First-principles data

1. PdF4 (No. 13): r2SCAN+rVV10 energy above hull (E_hull) 60 meV per atom, atomisation energy per atom 2.93 eV per atom, density 4.63 g/cm³
2. Mg3BiSb (No. 156), absolute temperature 300 K: r2SCAN+rVV10 force from third-order IFCs as % of that from second-order IFCs at classical thermal displacements 24, four-phonon scattering as a percentage of all scattering of heat-carrying phonons 17, percentage of κ_lat carried by phonon coherences 10
3. KNaOsBr6 (No. 163): r2SCAN+rVV10 highest spin moment in any atom-centred sphere 1.27 μB
4. Cs2CaI3Cl (No. 71): LDA incompressibility 19 GPa